When hexagonal Na₄SrCS (space group P6̄m2, no. 187) is calculated with MACE-MPA-0 (machine-learned potential) (remark: doubtful: it relaxed to a cell whose proportions differ from the given one's by over 8%), the unit cell volume (7 atoms) is 172.2 Å³.

When Rb2BaSnI6 (space group R3) is calculated with DFT (PBEsol), the conventional cell volume (hexagonal axes) is 1469 Å³ and the number of formula units Z is 3.

We ran BEEF-vdW on gamma′-Ni3Al (space group Pm-3m) and found that its cell volume is 45.88 Å³ and its number of formula units Z is 1.

When tetragonal Hf(BH₄)₂F₂ (space group I4̄, no. 82) is calculated with r2SCAN+rVV10, the volume of the conventional unit cell (26 atoms) is 276.1 Å³ and the volume per atom is 10.62 Å³.